Task: estimate the r2SCAN+U result for MnGa₂WO₈ (space group Cmmm, orthorhombic) (300 K).
Answer: phononic part of the thermal conductivity for heat flow along the crystallographic a axis 8.9 W/(m·K), lattice thermal conductivity along the b axis 5.4 W/(m·K) and c-axis lattice thermal conductivity 9.7 W/(m·K)

Task: estimate the r2SCAN result for praseodymium oxytelluride (space group I4/mmm, tetragonal) (300 K).
Answer: lattice component of thermal conductivity (κl) 7.4 W/(m·K), lattice thermal conductivity without isotope scattering 7.5 W/(m·K), κL at 100 nm grain size 5.5 W/(m·K), lattice thermal diffusivity αL 4.5 mm²/s, CV 1.65 MJ/(m³ K) and heat-capacity-weighted mean anharmonic linewidth relative to frequency (%) 1.3

Task: estimate the r2SCAN+rVV10 result for Cs₂Ge₂S₅ (space group C2/c, monoclinic) (300 K).
Answer: lattice component of thermal conductivity (κl) 0.37 W/(m·K), lattice thermal conductivity without isotope scattering 0.37 W/(m·K), κL at 100 nm grain size 0.32 W/(m·K), lattice thermal diffusivity αL 0.30 mm²/s, CV 1.21 MJ/(m³ K) and heat-capacity-weighted mean anharmonic linewidth relative to frequency (%) 3.4

Task: estimate the r2SCAN result for Gd₃Cu₃Sb₄ (space group I4̄3d, cubic) (600 K).
Answer: lattice component of thermal conductivity (κl) 1.2 W/(m·K), lattice thermal conductivity without isotope scattering 1.2 W/(m·K), κL at 100 nm grain size 0.98 W/(m·K), lattice thermal diffusivity αL 0.66 mm²/s, CV 1.85 MJ/(m³ K) and heat-capacity-weighted mean anharmonic linewidth relative to frequency (%) 2.8

Q: What does r2SCAN give for GdBiO₄ (space group C2/c, monoclinic) (600 K)?
A: The lattice component of thermal conductivity (κl) is 2.4 W/(m·K), the lattice thermal conductivity without isotope scattering is 2.4 W/(m·K), the κL at 100 nm grain size is 2.0 W/(m·K), the lattice thermal diffusivity αL is 0.83 mm²/s, the CV is 2.87 MJ/(m³ K) and the heat-capacity-weighted mean anharmonic linewidth relative to frequency (%) is 5.3.

Q: What does r2SCAN give for Ca₂GaRhO₅ (space group Cmc2₁, orthorhombic) (300 K)?
A: The lattice component of thermal conductivity (κl) is 6.9 W/(m·K), the lattice thermal conductivity without isotope scattering is 6.9 W/(m·K), the κL at 100 nm grain size is 5.3 W/(m·K), the lattice thermal diffusivity αL is 2.5 mm²/s, the CV is 2.76 MJ/(m³ K) and the heat-capacity-weighted mean anharmonic linewidth relative to frequency (%) is 2.0.

Q: What does r2SCAN give for ZnTiTeO6 (space group P-31c) (at 600 K)?
A: The phononic part of the thermal conductivity for heat flow along the crystallographic a axis is 2.0 W/(m·K), the lattice thermal conductivity along the b axis is 2.0 W/(m·K) and the c-axis lattice thermal conductivity is 1.6 W/(m·K).

Q: What does r2SCAN give for AlB2-type manganese diboride (600 K) (remark: metallic, and in good metals electrons carry most of the heat; by PBEsol, their part is 27 W/(m K) at 300 K; the lattice part leaves out scattering by electrons, so may be too high)?
A: The phononic part of the thermal conductivity for heat flow along the crystallographic a axis is 36 W/(m·K), the lattice thermal conductivity along the b axis is 36 W/(m·K) and the c-axis lattice thermal conductivity is 21 W/(m·K).

Q: What does r2SCAN give for CaMgSn (space group P-62m) (at 600 K)?
A: The phononic part of the thermal conductivity for heat flow along the crystallographic a axis is 1.6 W/(m·K), the lattice thermal conductivity along the b axis is 1.6 W/(m·K) and the c-axis lattice thermal conductivity is 1.9 W/(m·K).

Task: estimate the r2SCAN result for Be₂Ge₂As₃P (space group C2, monoclinic) (600 K).
Answer: phononic part of the thermal conductivity for heat flow along the crystallographic a axis 18 W/(m·K), lattice thermal conductivity along the b axis 19 W/(m·K) and c-axis lattice thermal conductivity 18 W/(m·K)

Task: estimate the r2SCAN result for scandium aluminate (space group P2₁/m, monoclinic) (600 K).
Answer: lattice component of thermal conductivity (κl) 13 W/(m·K), lattice thermal conductivity without isotope scattering 13 W/(m·K), κL at 100 nm grain size 8.7 W/(m·K), lattice thermal diffusivity αL 4.1 mm²/s, CV 3.15 MJ/(m³ K) and heat-capacity-weighted mean anharmonic linewidth relative to frequency (%) 2.5

Q: What does r2SCAN give for La₂Be₂GeO₇ (space group P4̄2₁m, tetragonal) (300 K)?
A: The phononic part of the thermal conductivity for heat flow along the crystallographic a axis is 6.7 W/(m·K), the lattice thermal conductivity along the b axis is 6.7 W/(m·K) and the c-axis lattice thermal conductivity is 7.1 W/(m·K).

Q: What does r2SCAN give for samarium aluminate perovskite (300 K)?
A: The lattice component of thermal conductivity (κl) is 8.7 W/(m·K), the lattice thermal conductivity without isotope scattering is 8.8 W/(m·K), the κL at 100 nm grain size is 5.5 W/(m·K), the lattice thermal diffusivity αL is 3.0 mm²/s, the CV is 2.91 MJ/(m³ K) and the heat-capacity-weighted mean anharmonic linewidth relative to frequency (%) is 1.9.

Q: What does r2SCAN+U give for monoclinic ferric arsenate (space group P2₁/c, monoclinic) (600 K)?
A: The lattice component of thermal conductivity (κl) is 2.3 W/(m·K), the lattice thermal conductivity without isotope scattering is 2.3 W/(m·K), the κL at 100 nm grain size is 2.0 W/(m·K), the lattice thermal diffusivity αL is 0.77 mm²/s, the CV is 2.98 MJ/(m³ K) and the heat-capacity-weighted mean anharmonic linewidth relative to frequency (%) is 5.4.

Q: What does r2SCAN give for ZnBeSe₂ (space group P3m1, trigonal) (300 K)?
A: The lattice component of thermal conductivity (κl) is 22 W/(m·K), the lattice thermal conductivity without isotope scattering is 24 W/(m·K), the κL at 100 nm grain size is 10 W/(m·K), the lattice thermal diffusivity αL is 12 mm²/s, the CV is 1.84 MJ/(m³ K) and the heat-capacity-weighted mean anharmonic linewidth relative to frequency (%) is 0.76.

Task: estimate the r2SCAN+U result for SrCo3(PO4)3 (space group Imma) (at 600 K).
Answer: phononic part of the thermal conductivity for heat flow along the crystallographic a axis 2.1 W/(m·K), lattice thermal conductivity along the b axis 2.1 W/(m·K) and c-axis lattice thermal conductivity 2.7 W/(m·K)